DFT results

Sr2LiCuP2 (Pmm2); HISS+SOC; computed direct gap E_g,dir: 0.833 eV
ordered AlP0.25As0.75 (R3m, no. 160), -1% biaxial strain parallel to (0001); DD-r2SCANH; computed direct gap E_g,dir: 3.140 eV
MgSiO3 post-perovskite (Cmcm, no. 63); DD-r2SCANH; computed direct gap E_g,dir: 9.001 eV [observed: MgSiO3 (enstatite, Pbca): band gap = 8.8 eV (300 K, normal-incidence specular reflectance)]
RhAsS(001) (P213, no. 198), 11.5 Å thick film; sX-LDA; computed direct gap E_g,dir: 0.697 eV